H₃SnV in Cmcm, orthorhombic was studied in DFT (PBE) (remark: another spin order may be lower), where its magnetic moment equals 1.54 μB per formula unit.
TiReMn in P-3m1 was studied in DFT (r2SCAN), where its magnetic moment equals 0.00 μB per formula unit.
Within DFT (r2SCAN), CoLiO₆Si₂ in Cc, monoclinic (remark: another spin order may be lower) is found to have a magnetic moment of 4.0 μB per formula unit.
Within DFT (r2SCAN), IP₅Zn₄ in I4̄, tetragonal is found to have a magnetic moment of 0.00 μB per formula unit.
Sn5C in P-1 was studied in DFT (r2SCAN), where its magnetic moment equals 0.00 μB per formula unit.
MnTe₂Zn in P3̄m1, trigonal was studied in DFT (PBE) (remark: another spin order may be lower), where its magnetic moment equals 4.55 μB per formula unit.
Within hybrid DFT (HSE06), Fe₂Ga₂La in I4/mmm, tetragonal is found to have a magnetic moment of 5.92 μB per formula unit.
Within r2SCAN+D3(BJ), Pt₂Se₁₀Sn₂V in P3̄m1, trigonal (remark: another spin order may be lower) is found to have a magnetic moment of 1.18 μB per formula unit.
Within r2SCAN+U, Mg₇Mn₇Ni₂O₁₆ in P4̄2m, tetragonal is found to have a magnetic moment of 1.00 μB per formula unit.
Within DFT (r2SCAN), AcCuO₆S in P312, trigonal (remark: another spin order may be lower) is found to have a magnetic moment of 2.00 μB per formula unit.
Al₈Cr₄Gd in I4/mmm, tetragonal was studied in PBE+U, where its magnetic moment equals 0.00 μB per formula unit.
Within hybrid DFT (HSE06), GeLi₂O₄Rb₂ in P1̄, triclinic is found to have a magnetic moment of 0.00 μB per formula unit.
RbTiO2 in R-3m was studied in DFT (r2SCAN) (remark: the magnetic order is undecided), where its magnetic moment equals 0.00 μB per formula unit.
K2PdH5 in I4/mmm was studied in DFT (r2SCAN), where its magnetic moment equals 0.00 μB per formula unit.
SrLa3V4O12 in Pm was studied in DFT (r2SCAN), where its magnetic moment equals 0.00 μB per formula unit.
Within DFT (r2SCAN), C₂GaKN₄ in C2/m, monoclinic is found to have a magnetic moment of 0.00 μB per formula unit.